Computed values

* Au3Cu2 (Fmmm): r2SCAN+D3(BJ) volume of the conventional unit cell 297.0 Å³, number of formula units Z 4, volume per atom 14.85 Å³
* FeB-type titanium monosilicide: DFT (PBEsol) volume of the conventional unit cell 116.0 Å³, number of atoms in the cell 8
* CsI (Fm-3m): DFT (PBEsol) cell volume 444.8 Å³, number of formula units Z 4
* monoclinic Ag4Cd2Si2Se7S (Pm, monoclinic): PET-OMat-S (machine-learned potential) cell volume V 416.2 Å³, number of formula units Z 1
* trigonal In2Ga3AlAs6 (P3m1, trigonal): SevenNet-0 (machine-learned potential) unit-cell volume (Z = 1) 307.8 Å³
* monoclinic Ti7MnGe4 (C2/m, monoclinic): DFT (r2SCAN) cell volume V 371.8 Å³, number of formula units Z 2
* monoclinic VB2O4 (C2/c, monoclinic): r2SCAN+U cell volume V 224.6 Å³, number of atoms in the cell 28
* orthorhombic Ba2TiS4 (Pnma, orthorhombic): DFT (r2SCAN) unit cell volume (28 atoms) 782.6 Å³
* WAl5 (R32): LDA+SOC volume of the conventional unit cell (hexagonal axes, Z = 3) 266.6 Å³
* trigonal FeNiGa (P3m1, trigonal): DFT (r2SCAN) volume of the conventional unit cell 71.34 Å³, number of atoms in the cell 6
* hexagonal SrNi2In3 (P6/mmm, hexagonal): MS0 volume of the conventional unit cell 125.3 Å³, number of formula units Z 1
* LaPdCu2 (Cmcm): DFT (r2SCAN) unit cell volume 295.0 Å³, number of formula units Z 4
* orthorhombic BaGa2Se4 (Cccm, orthorhombic): PET-OMat-S (machine-learned potential) cell volume V 852.5 Å³, number of atoms in the cell 28, volume per atom 30.45 Å³
* Al2SeSCl2 (P-1): MACE-MPA-0+D3(BJ) (machine-learned potential) unit-cell volume (12 atoms) 307.4 Å³, volume per atom 25.62 Å³
* monoclinic Mn2IrO4 (P2/m, monoclinic): DFT (r2SCAN) volume of the unit cell 77.94 Å³, number of formula units Z 1
* orthorhombic Ca3TlAs (Cmcm, orthorhombic): DFT (r2SCAN) unit cell volume 636.8 Å³, number of formula units Z 4
* monoclinic Lu4GaNbO10 (Cc, monoclinic): DFT (PBE) unit cell volume 951.9 Å³, number of atoms in the cell 64
* tetragonal LiNi6O6F (I4/mmm, tetragonal): PBE+U conventional cell volume (Z = 2) 259.3 Å³
* orthorhombic BiSb3SeTe5 (Imm2, orthorhombic): SevenNet-0 (machine-learned potential) cell volume 645.7 Å³, number of atoms in the cell 20, volume per atom 32.29 Å³
* KBaPdTaO6 (R3m): r2SCAN+rVV10 conventional cell volume (hexagonal axes) 1197 Å³, number of formula units Z 9
* tetragonal Zn4SeS3 (I-42m, tetragonal): hybrid DFT (HSE06) unit-cell volume 331.5 Å³, number of atoms in the cell 16, volume per atom 20.72 Å³
* trigonal Cd7ZnSe8 (P3m1, trigonal): DFT (PBE) cell volume V 468.5 Å³, number of formula units Z 1, volume per atom 29.28 Å³
* orthorhombic Cd2MgZnTe4 (Aem2, orthorhombic): DFT (PBE) cell volume V 1088 Å³, number of formula units Z 4
* rhombohedral Nb2SiTe2 (R3m, rhombohedral): r2SCAN+rVV10 unit-cell volume (hexagonal axes, 15 atoms) 337.0 Å³